DFT results

When orthorhombic CsHoZnSe3 in Cmcm is calculated with HSE06 hybrid DFT (remark: 4f moments left out), the magnetic moment per formula unit is 0.00 μB. When hexagonal Cs5SeI3 in P63/mcm is calculated with r2SCAN+rVV10, the total magnetic moment is 0.00 μB per formula unit. When tetragonal Pd7SnSi2 in I4/mmm is calculated with r2SCAN meta-GGA, the magnetic moment per formula unit is 0.00 μB. When tetragonal CeNH in P4/nmm is calculated with r2SCAN meta-GGA, the magnetic moment is 0.00 μB/formula unit. We ran r2SCAN meta-GGA on orthorhombic Y2CoRuGa in Imm2 and found that its magnetic moment per formula unit is 1.51 μB. We ran r2SCAN meta-GGA on cubic LaP3N6 in Pa-3 and found that its total magnetic moment is 0.00 μB per formula unit. When rhombohedral NaScS2 in R-3m is calculated with r2SCAN+rVV10, the magnetic moment per formula unit is 0.00 μB. When tetragonal C4H12Br2CuN20 in P4nc is calculated with r2SCAN+D3(BJ) (remark: another spin order may be lower), the net moment per formula unit is 1.00 μB. When Li2MnF6 in P-31m is calculated with DFT (PBE) (remark: another spin order may be lower), the total magnetization per formula unit is 3.00 μ_B. When ZrGaAl2 in P4/mmm is calculated with DFT (PBEsol), the total magnetic moment per formula unit is 0.00 μB. We ran r2SCAN meta-GGA on X1-Lu2SiO5 and found that its magnetic moment is 0.00 μB/formula unit. We ran r2SCAN+rVV10 on alpha-SnO in P4/nmm and found that its net magnetic moment is 0.00 μB/formula unit. When monoclinic SbIF2 in Cm is calculated with rev-vdW-DF2, the magnetic moment is 0.00 μB per formula unit. We ran r2SCAN+D3 on LiSrBi in Pnma and found that its net moment is 0.00 μB/formula unit. We ran r2SCAN+D4 on monoclinic Ta2NbTe6 in C2/m and found that its total magnetic moment is 0.00 μB/formula unit. We ran r2SCAN meta-GGA on orthorhombic NaCu2P in Cmcm and found that its magnetic moment is 0.00 μB/formula unit. When orthorhombic Ti3Se in Cmcm is calculated with r2SCAN meta-GGA, the magnetic moment is 0.00 μB/formula unit. We ran HSE06 hybrid DFT on rhombohedral CuCdHfSnO6 in R3 (remark: another spin order may be lower) and found that its magnetic moment is 1.0 μB/formula unit. When β-K2CO3 is calculated with r2SCAN meta-GGA, the total magnetic moment is 0.00 μB per formula unit. When tetragonal Li3ScBi2 in I-42d is calculated with r2SCAN+rVV10, the net moment per formula unit is 0.00 μB. We ran WC on cubic MnCoAgSn in F-43m (remark: another spin order may be lower) and found that its total spin moment per formula unit is 4.18 μB. We ran r2SCAN+U on Cs5Co2O7 in P21/c and found that its net moment per formula unit is 0.00 μB. We ran DFT-LDA on tetragonal FeCo2Ni3 in P4mm (remark: another spin order may be lower) and found that its magnetic moment is 7.35 μB per formula unit. When hexagonal FeBC in P63mc is calculated with DFT (PBEsol) (remark: another spin order may be lower), the total magnetic moment per formula unit is 2.64 μB. We ran r2SCAN meta-GGA on trigonal Zr2NbC3 in P-3m1 and found that its magnetic moment is 0.00 μB/formula unit. When monoclinic OsTcTe4 in P21/c is calculated with r2SCAN meta-GGA, the net moment is 1.00 μB/formula unit. We ran r2SCAN meta-GGA on triclinic GaAl3O6 in P-1 and found that its magnetic moment is 0.00 μB per formula unit. We ran r2SCAN meta-GGA on tetragonal Y5Ir2Ga in I4/mcm and found that its magnetic moment per formula unit is 0.46 μB. We ran r2SCAN meta-GGA on orthorhombic LuNiP in Pnma and found that its magnetic moment is 0.00 μB per formula unit. When tetragonal TbSbTe in P4/nmm is calculated with r2SCAN+rVV10 (remark: 4f moments left out), the total spin moment per formula unit is 0.00 μB. We ran r2SCAN+rVV10 on orthorhombic AcPS in Pnma and found that its total spin moment is 0.00 μB/formula unit. When monoclinic LuAg3Br6 in P21/c is calculated with r2SCAN+rVV10, the net magnetic moment is 0.00 μB per formula unit.